According to WC, PbMn3 (P63/mmc) has a magnetic moment per atom of 2.71 μB/atom.
According to r2SCAN, SrLaInO4 (Pca21) has a Frohlich constant for electrons of 1.96, a polaron binding energy for electrons of 119 meV and an electron-polaron mass m_pol of 0.64 m0.
At the HSEsol level, cyanospinel K2CdC4N4 shows a theoretical electronic band gap of 7.67 eV.
According to r2SCAN, InMg2Ba8 (C2/m) has a plasma energy ħω_p of 1.17 eV, an RMS Fermi velocity of 2.01 ×10⁵ m/s, an interconnect figure of merit ρλ of 79.3 ×10⁻¹⁶ Ω m², a smallest principal plasma frequency of 1.08 eV, a ħω_p (max) of 1.29 eV and a ρ0λ along the best axis of 72.1 ×10⁻¹⁶ Ω m².
According to r²SCAN+rVV10 shifted to the HSE06 gap, ordered Cs0.4Na0.2Li0.4I (C2/m) has an absorption threshold for vertical transitions at α = 1 μm⁻¹ of 5.12 eV, a theoretical onset–gap separation (E_onset − E_gap) of 0.13 eV, an absorption threshold for vertical transitions at α = 10 μm⁻¹ of 5.80 eV, a 589 nm absorption coefficient due to k-conserving transitions of 0.00 per μm and an ideal solar conversion efficiency of a 0.5 micron thick PV cell without phonon-assisted absorption of 0.0 %.
At the r²SCAN with HSE06 band edges level, Nb_{Zr} in ZrOS (P213) shows a FWHM at 300 K of the luminescence from hole capture by a centre of charge 0 of 0.44 eV.
At the r2SCAN level, Cu6SrAs4 (I4/mmm) shows a width of the photon-energy range with hyperbolic dispersion of 0.00 eV and an average interband contribution to Im(ε) in the 800–2500 nm range of 20.
At the r2SCAN level, Pu5UP6 (C2/m) shows an E_above_hull of 0.0 meV/atom, an atomisation energy per atom of 4.99 eV/atom, a crystal density of 9.65 g/cm3 and an E_form (SOC) of -1.506 eV/atom.
At the r2SCAN level, Ag4CuPd5 (P4/mmm) shows a L* of 80, a redness (a*) of 1, a CIELAB b* of 6 and a CIELAB chroma of 6.
According to r2SCAN, ruarsite (RuAsS) (P21/c) has an average volume per atom of 16.2 A^3/atom.
At the r2SCAN level, Cu5GaGe (Cmcm) shows a ⟨q_Bader⟩(Cu) of -0.03 e, a ⟨q_Bader⟩(Ga) of 0.28 e and a ⟨q_Bader⟩(Ge) of -0.11 e.
At the r2SCAN level, Ga17Zn11Cu (Cm) shows an average volume per atom of 16.7 A^3/atom.
According to r2SCAN, CuPdCa2N (P4/mmm) has an average volume per atom of 17.8 A^3/atom.
According to HISS+SOC, AlAg (Cmcm) (fixed AgSn cell) (remark: doubtful: it relaxed to a cell whose proportions differ from the given one's by over 8%) has a theoretical electronic band gap of 0.00 eV.
According to r²SCAN shifted to the HSE06 gap, hexagonal CdLiBO3 has a long-wavelength limit of the optical refractive index n∞ of 1.74, a high-frequency dielectric constant ε∞ of 3.02, a refractive index at a wavelength of 589 nm of 1.76, a long-wavelength birefringence of 0.055, a double refraction for 589 nm light of 0.061 and an Abbe number Vd of 46.
According to r2SCAN, ordered Hf0.5Zr0.5TiP (I4mm) has a Bader volume averaged over Hf sites of 15.7 Å^3, a Bader volume averaged over Zr sites of 15.0 Å^3, a Bader volume averaged over Ti sites of 11.8 Å^3 and a Bader volume averaged over P sites of 21.6 Å^3.